Computed values

DFT (r2SCAN) gives cubic silver magnesium fluoride (Ag3Mg4F12) (Im-3, No. 204) a band centre from the Fermi level (filled shells, Ag 4d) of -1.65 eV, an electrons per atom (filled shells, F 2p) of 5.8 and a band centre from the Fermi level (filled shells, F 2p) of -3.84 eV.

r2SCAN+SOC gives holes in BeCdGe2P4 (I-4) a highest power factor over relaxation time (with a coefficient of at least 100 microvolt per K, 300 K) of 9.9 ×10¹⁰ W/(m K² s) and a highest power factor over relaxation time (with a coefficient of at least 100 microvolt per K, 600 K) of 44 ×10¹⁰ W/(m K² s).

DFT (r2SCAN) predicts that orthorhombic lanthanum copper germanide (La2Cu5Ge3) (Ibam, No. 72) has a field gradient Vzz (La) of 4.27 ×10²¹ V/m², a field gradient's asymmetry (La) of 0.38, a quadrupole coupling size (La) of 21.3 MHz and a highest NQR line (La) of 4.49 MHz.

DFT (r2SCAN) predicts that monoclinic CaHfSi2O7 (C2, No. 5) (at T = 300 K) has a frequency below which heat is carried (50%) of 75 cm-1 and a frequency below which heat is carried (90%) of 358 cm-1.

rVV10 predicts that monoclinic C6Cl2As2S4 (P21/c, No. 14) has a volume of 20.5 Å³/atom.

r2SCAN+rVV10 gives monoclinic SnH4 (stannane) (C2/c, No. 15) an energy above hull of 259 meV/atom, a cohesive energy of 2.31 eV/atom, a density of 2.78 g/cm³ and a formation energy with spin-orbit coupling of 0.256 eV/atom.

r2SCAN+U+rVV10 gives hexagonal rubidium chromium bromide (Rb3Cr2Br9) (P63/mmc, No. 194) a computed band gap of 2.02 eV.

r2SCAN+U+rVV10 predicts that triclinic C14H28CoN2O12 (P-1, No. 2) has a magnetisation of 0.073 T.

DFT (r2SCAN) predicts that cubic Ti6AuIn intermetallic (Pm-3, No. 200) has a net magnetic moment of 0.00 μB/atom.

hybrid DFT (HSE06) predicts that scheelite-type europium(II) molybdate (remark: the magnetic order is undecided) has a net magnetic moment of 1.17 μB/atom.

Measurements on LaAgOS (P4/nmm) find a density of 6.3 g/cm³ (directly measured, not from X-ray cell, measured density). hybrid DFT (HSE06) gives tetragonal LaAgOS (lanthanum silver oxysulfide) (P4/nmm, No. 129) a computed least direct gap of 2.36 eV, a density of 6.50 g/cm³ and an energy above competing phases of -2 meV/atom.

DFT (r2SCAN) gives orthorhombic BaIr2Ga2 intermetallic (Fddd, No. 70) (remark: metallic, and in good metals electrons carry most of the heat) a bulk over shear modulus of 2.67, a longitudinal sound speed of 3.72 km/s, a transverse sound speed of 1.86 km/s, a mean sound speed of 2.08 km/s, a Debye temperature of 223 K and a minimum lattice thermal conductivity of 0.53 W/(m K).